Simulation summary

Calculations on electrons in SrYAuTe3 (P21/m) with HSE06 + SOC yield an absolute Seebeck coefficient S(T = 600 K) at doping level N = 1e+18 cm⁻³ of -478 μV K⁻¹, an absolute Seebeck coefficient S(T = 600 K) at doping level N = 1e+19 cm⁻³ of -284 μV K⁻¹ and an absolute Seebeck coefficient S(T = 600 K) at doping level N = 1e+20 cm⁻³ of -118 μV K⁻¹.

With HSE06 + SOC, we obtain for p-type transport in orthorhombic PdS<sub>2</sub> an absolute Seebeck coefficient S(T = 600 K) at doping level N = 1e+18 cm⁻³ of 581 μV K⁻¹, an absolute Seebeck coefficient S(T = 600 K) at doping level N = 1e+19 cm⁻³ of 385 μV K⁻¹, an absolute Seebeck coefficient S(T = 600 K) at doping level N = 1e+20 cm⁻³ of 194 μV K⁻¹ and an absolute Seebeck coefficient S(T = 600 K) at doping level N = 1e+21 cm⁻³ of 53 μV K⁻¹.

Calculations on holes in RbTl(SO4)2 (R32) with r2SCAN + SOC yield an absolute Seebeck coefficient S(T = 600 K) at doping level N = 1e+18 cm⁻³ of 787 μV K⁻¹, an absolute Seebeck coefficient S(T = 600 K) at doping level N = 1e+19 cm⁻³ of 589 μV K⁻¹, an absolute Seebeck coefficient S(T = 600 K) at doping level N = 1e+20 cm⁻³ of 391 μV K⁻¹ and an absolute Seebeck coefficient S(T = 600 K) at doping level N = 1e+21 cm⁻³ of 200 μV K⁻¹.

Calculations on n-type carriers in HfNiSi (#62) with r2SCAN + SOC (remark: The undoped crystal's own electrons and holes change the coefficient by 10 μV/K or more up to 10²¹ per cm³ at 300 K, up to 10²¹ at 600 K and up to 10²¹ at 900 K, and the second set's often at heavier doping and lower temperature too. Those values hang on the overlap, and on giving electrons and holes the same relaxation time. HSE06 gives these bands no gap) yield an absolute Seebeck coefficient S(T = 600 K) at doping level N = 1e+18 cm⁻³ of -48 μV K⁻¹, an absolute Seebeck coefficient S(T = 600 K) at doping level N = 1e+19 cm⁻³ of -49 μV K⁻¹, an absolute Seebeck coefficient S(T = 600 K) at doping level N = 1e+20 cm⁻³ of -57 μV K⁻¹ and an absolute Seebeck coefficient S(T = 600 K) at doping level N = 1e+21 cm⁻³ of -91 μV K⁻¹.

With HSE06 + SOC, we obtain for p-type transport in Li<sub>8</sub>N<sub>2</sub>Te (#109) an absolute Seebeck coefficient S(T = 600 K) at doping level N = 1e+18 cm⁻³ of 682 μV K⁻¹, an absolute Seebeck coefficient S(T = 600 K) at doping level N = 1e+19 cm⁻³ of 484 μV K⁻¹, an absolute Seebeck coefficient S(T = 600 K) at doping level N = 1e+20 cm⁻³ of 290 μV K⁻¹ and an absolute Seebeck coefficient S(T = 600 K) at doping level N = 1e+21 cm⁻³ of 125 μV K⁻¹.

Calculations on n-type carriers in Bi<sub>2</sub>O<sub>2</sub>Se<sub>3</sub>Sr<sub>2</sub> (#12) with r2SCAN + SOC (remark: The undoped crystal's own electrons and holes change the coefficient by 10 μV/K or more up to 10¹⁸ per cm³ at 900 K, and the second set's often at heavier doping and lower temperature too. Those values hang on the gap, and on giving electrons and holes the same relaxation time. r2SCAN usually makes a gap too narrow. HSE06 gives these bands a gap of 1.24 eV) yield an absolute Seebeck coefficient S(T = 600 K) at doping level N = 1e+18 cm⁻³ of -630 μV K⁻¹, an absolute Seebeck coefficient S(T = 600 K) at doping level N = 1e+19 cm⁻³ of -432 μV K⁻¹, an absolute Seebeck coefficient S(T = 600 K) at doping level N = 1e+20 cm⁻³ of -236 μV K⁻¹ and an absolute Seebeck coefficient S(T = 600 K) at doping level N = 1e+21 cm⁻³ of -69 μV K⁻¹.

With r2SCAN + SOC, we obtain for p-type transport in F<sub>8</sub>SbY (#11) (remark: The holes are so heavy that they may hop rather than move in bands, which the calculation assumes) an absolute Seebeck coefficient S(T = 600 K) at doping level N = 1e+18 cm⁻³ of 823 μV K⁻¹, an absolute Seebeck coefficient S(T = 600 K) at doping level N = 1e+19 cm⁻³ of 624 μV K⁻¹, an absolute Seebeck coefficient S(T = 600 K) at doping level N = 1e+20 cm⁻³ of 426 μV K⁻¹ and an absolute Seebeck coefficient S(T = 600 K) at doping level N = 1e+21 cm⁻³ of 224 μV K⁻¹.

Calculations on electrons in Tl4GeS4 (Cc) with r2SCAN + SOC yield an absolute Seebeck coefficient S(T = 600 K) at doping level N = 1e+18 cm⁻³ of -662 μV K⁻¹, an absolute Seebeck coefficient S(T = 600 K) at doping level N = 1e+19 cm⁻³ of -464 μV K⁻¹, an absolute Seebeck coefficient S(T = 600 K) at doping level N = 1e+20 cm⁻³ of -273 μV K⁻¹ and an absolute Seebeck coefficient S(T = 600 K) at doping level N = 1e+21 cm⁻³ of -103 μV K⁻¹.